Sc₂CdSiN₄ in I4̄2m, no. 121, at 10 GPa / PET-MAD-S 1.6 (machine-learned potential) / V/N 12.4 Å3/atom